intermetallic PdIn [Cmcm, No. 63] by r2SCAN -> interband part of Im ε(ω) at a photon energy of 0.5 eV 35, interband part of Im ε(ω) at a photon energy of 0.75 eV 35, interband part of Im ε(ω) at a photon energy of 1 eV 23, interband part of Im ε(ω) at a photon energy of 1.25 eV 17, interband part of Im ε(ω) at a photon energy of 1.5 eV 12, interband part of Im ε(ω) at a photon energy of 2 eV 5.9
intermetallic MoPd3 [Pmmn, No. 59] by r2SCAN -> interband part of Im ε(ω) at a photon energy of 3 eV 27, interband part of Im ε(ω) at a photon energy of 5 eV 6.8